{"formula": "Ba3TlBr", "sg": "#11", "xc": "r²SCAN+rVV10", "root-mean-square displacement of barium atoms along a at 298 K [Å]": 0.159, "root-mean-square displacement of barium atoms along b at 298 K [Å]": 0.148, "square root of the c-axis mean-square displacement (MSD) of Ba at 298 K [Å]": 0.156, "root-mean-square displacement of thallium atoms along a at 298 K [Å]": 0.153, "root-mean-square displacement of thallium atoms along b at 298 K [Å]": 0.144, "square root of the c-axis mean-square displacement (MSD) of Tl at 298 K [Å]": 0.170}
{"formula": "Ca2MgRuO6", "sg": "#14", "xc": "r²SCAN", "elastic constant C46 [GPa]": 1.0}
{"formula": "Y6ScAlN8", "sg": "#10", "xc": "r²SCAN", "a [Å]": 5.856, "unit-cell parameter b [Å]": 3.364, "lattice constant c [Å]": 11.12, "density [g/cm³]": 5.520, "mean nearest-neighbor separation [Å]": 2.355, "β (conventional cell) [degrees]": 99.80}
{"formula": "a-As0.28Sb0.32S0.4", "xc": "r²SCAN+rVV10", "remark": "a learned potential made the glass; this method failed its lab check; its conductivities tend to be low", "κ_AF(300 K) [W/m·K]": 0.172, "thermal diffusivity α at 300 K [mm²/s]": 0.122}
{"formula": "ScPt2Al4", "sg": "Pnma", "xc": "r²SCAN", "absorptive part of the interband relative permittivity at 0.5 eV": 67, "absorptive part of the interband relative permittivity at 0.75 eV": 46, "absorptive part of the interband relative permittivity at 1 eV": 35, "absorptive part of the interband relative permittivity at 1.25 eV": 25, "absorptive part of the interband relative permittivity at 1.5 eV": 19, "absorptive part of the interband relative permittivity at 2 eV": 16}
{"formula": "zinc-blende BeSe", "sg": "F-43m", "case": "V on Be's site", "xc": "r²SCAN with HSE06 band edges", "photoluminescence linewidth at 300 K for recombination of a conduction-band electron with the defect in charge state +1 [eV]": 0.34}
{"formula": "cadmium telluride", "case": "Cd_Te, defect formation energy minimized over growth conditions", "xc": "r²SCAN+rVV10 with HSE06 band edges", "remark": "further charges may be stable", "formation energy in the +2 charge state with the Fermi level at the valence band maximum [eV]": 0.39, "formation energy in the +1 charge state with the Fermi level at the valence band maximum [eV]": 1.27, "formation energy in the 0 charge state with the Fermi level at the valence band maximum [eV]": 2.12, "formation energy in the -1 charge state with the Fermi level at the valence band maximum [eV]": 3.74, "formation energy in the -2 charge state with the Fermi level at the valence band maximum [eV]": 5.60}
{"formula": "Zn2HfSnO6", "sg": "#146", "xc": "r²SCAN", "calculated energy band gap [eV]": 3.05}